Simulation summary

Crystal; Space group; Theory; Hyperbolic window width [eV]; Mean imaginary dielectric constant ε₂ due to interband transitions at wavelengths of 800 to 2500 nm
La2NiAl7; I41md; r²SCAN; 0.00; 46